Pb3S2Se in Immm, no. 71 by LDA (remark: without LO-TO splitting) → highest optical phonon frequency at Γ 207 1/cm
Fe6RhV in P4/mmm, no. 123 by r²SCAN+SOC → orbital moment per V atom (M ∥ c) -0.029 μB, V orbital magnetic moment (spin quantization axis along a) -0.030 μB
La3Mg3Y2 in Immm, no. 71 by r2SCAN → average Bader charge of La 0.58 e, average Bader charge of Mg -0.72 e
F6GaTa in Fm-3m, no. 225, positive charge carriers (holes) by HSE06+SOC → S at carrier concentration 1e+18 cm⁻³ and T = 900 K 757 μV K⁻¹, S at carrier concentration 1e+19 cm⁻³ and T = 900 K 559 μV K⁻¹, S at carrier concentration 1e+20 cm⁻³ and T = 900 K 361 μV K⁻¹, S at carrier concentration 1e+21 cm⁻³ and T = 900 K 166 μV K⁻¹
H-LaBO3 in P21/m by r2SCAN → density of states effective mass for electrons 4.2 m_e, effective density of states at the conduction band edge at 300 K 2.2e+20 per cm³, spacing of the two lowest CBs 0.29 eV, effective mass of holes 1.5 m_e, density of states effective mass of holes 1.9 m_e, N_v at 300 K 6.6e+19 per cm³
Pm-3m LaPb3(100) on P-31m BaSb2O6(10-12) by r²SCAN+rVV10 → shortest interfacial contact distance 2.16 Å, interfacial dipole shift -0.63 eV
KP3Si2 in C2/c, no. 15, hydrogen at an interstitial site by r²SCAN with HSE06 band edges → donor level (+/0) above E_v 1.64 eV, donor level (+/0) below E_c 0.04 eV
GaO5SrTa in C2/c, no. 15 by r2SCAN → electron Fröhlich parameter α_e 2.78, E_b (electron polaron) 197 meV, polaron mass for electrons 1.5 m_e, hole–LO-phonon Fröhlich coupling α_h 5.40, E_b (hole polaron) 401 meV, average ħω_LO 68 meV